| Compound | System | Functional | Remark | Seebeck coefficient at 900 K and a carrier concentration of 1e+18 cm⁻³ [μV K⁻¹] | Seebeck coefficient at 900 K and a carrier concentration of 1e+19 cm⁻³ [μV K⁻¹] | Seebeck coefficient at 900 K and a carrier concentration of 1e+20 cm⁻³ [μV K⁻¹] | Seebeck coefficient at 900 K and a carrier concentration of 1e+21 cm⁻³ [μV K⁻¹] |
|---|---|---|---|---|---|---|---|
| rhombohedral molybdenum disulfide | holes | r²SCAN + spin-orbit coupling | The undoped crystal's own electrons and holes change the coefficient by 10 μV/K or more up to 10¹⁸ per cm³ at 900 K, and the second set's often at heavier doping and lower temperature too. Those values hang on the gap, and on giving electrons and holes the same relaxation time. r2SCAN usually makes a gap too narrow. HSE06 gives these bands a gap of 1.41 eV | 438 | 400 | 213 | 77 |